| Compound | Space group | Theory | Harmonic vibrational specific heat Cv at T = 298 K calculated with HSE06 [J/(mol K)] | ω_upper/ω_lower of the lowest phonon gap (HSE06, 1 if none) | Maximum HSE06 phonon frequency at Γ (no NAC) [cm-1] | HSE06 imaginary soft-mode frequency (most negative value, 0 if none) [cm-1] | Lowest HSE06 optical phonon frequency at Γ (negative if imaginary) [cm-1] | HSE06 mean phonon frequency ⟨ω⟩ [cm-1] |
|---|---|---|---|---|---|---|---|---|
| ordered AlAs0.5P0.5 | P-4m2, No. 115 | harmonic phonons in HSE06 (as a correction to r²SCAN's) | 42.4 | 1.17 | 422 | 0 | 129 | 275 |